First-principles data

According to r2SCAN meta-GGA, Mg2MnSc2S6 in C2/m (at 300 K) has a wavenumber below which modes carry 50% of the heat in a polycrystal with 100 nm grains of 78 cm^-1 and a wavenumber below which modes carry 90% of the heat in a polycrystal with 100 nm grains of 286 cm^-1. According to r2SCAN+rVV10, ordered Mg0.5Hg0.5Se in P3m1 (for T = 300 K) has a wavenumber below which modes carry 50% of the heat in a polycrystal with 100 nm grains of 67 cm^-1 and a wavenumber below which modes carry 90% of the heat in a polycrystal with 100 nm grains of 97 cm^-1. According to r2SCAN meta-GGA, Al2 Ca1 N6 Si2 Sr1 in P1 (for T = 600 K) has a wavenumber below which modes carry 50% of the heat in a polycrystal with 100 nm grains of 105 cm^-1 and a wavenumber below which modes carry 90% of the heat in a polycrystal with 100 nm grains of 521 cm^-1. According to r2SCAN+rVV10, S3 Sb2 in P21/c (for T = 600 K) has a wavenumber below which modes carry 50% of the heat in a polycrystal with 100 nm grains of 39 cm^-1 and a wavenumber below which modes carry 90% of the heat in a polycrystal with 100 nm grains of 113 cm^-1. According to r2SCAN+U, the chromium tungsten oxide CrWO3 in P21/c (for T = 600 K) has a wavenumber below which modes carry 50% of the heat in a polycrystal with 100 nm grains of 73 cm^-1 and a wavenumber below which modes carry 90% of the heat in a polycrystal with 100 nm grains of 153 cm^-1. According to r2SCAN+rVV10, Cr1 Sb1 Se4 in C2/m (for T = 300 K) has a wavenumber below which modes carry 50% of the heat in a polycrystal with 100 nm grains of 64 cm^-1 and a wavenumber below which modes carry 90% of the heat in a polycrystal with 100 nm grains of 115 cm^-1. According to r2SCAN meta-GGA, Nb1 O12 P4 in C2/c (for T = 300 K) has a wavenumber below which modes carry 50% of the heat in a polycrystal with 100 nm grains of 62 cm^-1. According to r2SCAN+U, Fe2 O12 S4 Sr1 in P2/m (for T = 300 K) has a wavenumber below which modes carry 50% of the heat in a polycrystal with 100 nm grains of 66 cm^-1 and a wavenumber below which modes carry 90% of the heat in a polycrystal with 100 nm grains of 206 cm^-1. At the r2SCAN meta-GGA level, C1 Ge1 La2 O7 in P-1 (for T = 600 K) shows a wavenumber below which modes carry 50% of the heat in a polycrystal with 100 nm grains of 59 cm^-1 and a wavenumber below which modes carry 90% of the heat in a polycrystal with 100 nm grains of 334 cm^-1. According to r2SCAN meta-GGA, the calcium hafnium oxide Ca2HfO4 in Pbca (for T = 600 K) has a wavenumber below which modes carry 50% of the heat in a polycrystal with 100 nm grains of 72 cm^-1 and a wavenumber below which modes carry 90% of the heat in a polycrystal with 100 nm grains of 287 cm^-1. According to r2SCAN+U, CaMgNiF6 in P-31c (at 600 K) has a wavenumber below which modes carry 50% of the heat in a polycrystal with 100 nm grains of 86 cm^-1 and a wavenumber below which modes carry 90% of the heat in a polycrystal with 100 nm grains of 241 cm^-1. At the r2SCAN+rVV10 level, the palladium oxide PdO2 in R-3m (for T = 300 K) shows a wavenumber below which modes carry 50% of the heat in a polycrystal with 100 nm grains of 162 cm^-1 and a wavenumber below which modes carry 90% of the heat in a polycrystal with 100 nm grains of 302 cm^-1. According to r2SCAN meta-GGA, the nickel chromium sulfide NiCr5S8 in P2/m (for T = 300 K) has a wavenumber below which modes carry 50% of the heat in a polycrystal with 100 nm grains of 88 cm^-1 and a wavenumber below which modes carry 90% of the heat in a polycrystal with 100 nm grains of 186 cm^-1. According to r2SCAN meta-GGA, the beryllium sulfide BeS in R3m (for T = 300 K) has a wavenumber below which modes carry 50% of the heat in a polycrystal with 100 nm grains of 205 cm^-1 and a wavenumber below which modes carry 90% of the heat in a polycrystal with 100 nm grains of 286 cm^-1. According to r2SCAN meta-GGA, CsIn3 in I-4m2 (at 300 K) has a wavenumber below which modes carry 50% of the heat in a polycrystal with 100 nm grains of 24 cm^-1 and a wavenumber below which modes carry 90% of the heat in a polycrystal with 100 nm grains of 72 cm^-1. According to r2SCAN meta-GGA, Ba3Sn2 in P43212 (at 300 K) has a wavenumber below which modes carry 50% of the heat in a polycrystal with 100 nm grains of 29 cm^-1 and a wavenumber below which modes carry 90% of the heat in a polycrystal with 100 nm grains of 68 cm^-1. At the r2SCAN meta-GGA level, Hf3Pd4Bi2Sb2 in I-42m (at 300 K) shows a wavenumber below which modes carry 50% of the heat in a polycrystal with 100 nm grains of 45 cm^-1 and a wavenumber below which modes carry 90% of the heat in a polycrystal with 100 nm grains of 113 cm^-1. According to r2SCAN+rVV10, the tin oxide Sn5O6 in P21/c (for T = 300 K) has a wavenumber below which modes carry 50% of the heat in a polycrystal with 100 nm grains of 54 cm^-1 and a wavenumber below which modes carry 90% of the heat in a polycrystal with 100 nm grains of 189 cm^-1. According to r2SCAN+rVV10, Cd1 In1 P1 Se1 in R3m (for T = 300 K) has a wavenumber below which modes carry 50% of the heat in a polycrystal with 100 nm grains of 55 cm^-1 and a wavenumber below which modes carry 90% of the heat in a polycrystal with 100 nm grains of 101 cm^-1. At the r2SCAN+U level, Fe1 Ge1 Mo1 O6 in P42nm (for T = 300 K) shows a wavenumber below which modes carry 50% of the heat in a polycrystal with 100 nm grains of 119 cm^-1 and a wavenumber below which modes carry 90% of the heat in a polycrystal with 100 nm grains of 268 cm^-1. According to r2SCAN+U, Ca1 Fe1 La1 Ni1 O6 in Pc (for T = 600 K) has a wavenumber below which modes carry 50% of the heat in a polycrystal with 100 nm grains of 68 cm^-1 and a wavenumber below which modes carry 90% of the heat in a polycrystal with 100 nm grains of 429 cm^-1. At the r2SCAN meta-GGA level, Co3InSnS2 in R-3m (at 300 K) shows a wavenumber below which modes carry 50% of the heat in a polycrystal with 100 nm grains of 115 cm^-1 and a wavenumber below which modes carry 90% of the heat in a polycrystal with 100 nm grains of 235 cm^-1. At the r2SCAN+rVV10 level, Al2 S2 Se1 in C2/m (for T = 300 K) shows a wavenumber below which modes carry 50% of the heat in a polycrystal with 100 nm grains of 93 cm^-1 and a wavenumber below which modes carry 90% of the heat in a polycrystal with 100 nm grains of 198 cm^-1. At the r2SCAN meta-GGA level, Cu2 S3 Si1 in Fdd2 (for T = 300 K) shows a wavenumber below which modes carry 50% of the heat in a polycrystal with 100 nm grains of 47 cm^-1 and a wavenumber below which modes carry 90% of the heat in a polycrystal with 100 nm grains of 67 cm^-1.